DFT-r2SCAN run on La4MgSi3O13 (P6_3, No. 173) finished: unit cell volume (Z = 2) = 553.1 Å³, volume per atom = 13.17 Å³
SevenNet-0+D3(BJ) (machine-learned potential) run on bismuth metasilicate (Cmc2_1, No. 36) finished: unit cell volume = 445.6 Å³, number of formula units Z = 4
SOGGA run on Au3Al (Imm2) finished: unit cell volume (8 atoms) = 130.1 Å³
DFT-r2SCAN run on zinc aluminate spinel (Fd-3m, No. 227) finished: unit cell volume (Z = 8) = 527.3 Å³, volume per atom = 9.416 Å³